Simulation summary

Au₄ZrMg₃ [P4/mmm]; r2SCAN meta-GGA; atomic volume: 18.1 A^3/atom
ordered Ta₁.₅Nb₀.₅Au₃ [Amm2]; PET-OMAD-S (machine-learned potential); atomic volume: 17.0 A^3/atom
GaHf₂N [P6₃/mmc], under uniaxial strain of +0.5% in the [11̄00] direction; r2SCAN meta-GGA; frequency of the lowest Γ-point optical mode (negative values denote imaginary frequencies): 58.47 cm-1
C₇H₈BrCuNO [P1̄]; r2SCAN+rVV10; stiffness matrix element C24: 0.7 GPa; stiffness matrix element C25: 2.5 GPa; stiffness matrix element C26: -4.0 GPa; stiffness matrix element C34: -4.5 GPa; stiffness matrix element C35: -2.5 GPa; stiffness matrix element C36: 1.6 GPa
ordered Mo₀.₂₅W₀.₇₅O₃ [P1]; PET-OMat-S (machine-learned potential); transverse acoustic velocity vT in polycrystalline form: 3.050 km s⁻¹; Debye temperature ΘD from the average sound velocity: 407.4 K
ordered Sc₀.₁Al₀.₉N [P3m1]; r2SCAN meta-GGA; total (electronic + ionic) dielectric constant: 9.6
Ag₂Au₂ZrScMg₂ [P4̄m2]; PET-OMat-S (machine-learned potential); bulk modulus K: 90 GPa
ZnPd₆Ba₂B [R3̄m]; r2SCAN meta-GGA; B-site Vzz: -0.24 ×10²¹ V/m²; B-site field-gradient asymmetry parameter: 0.00; B quadrupolar coupling magnitude: 0.239 MHz; maximum boron nuclear quadrupole resonance (NQR) frequency: 0.120 MHz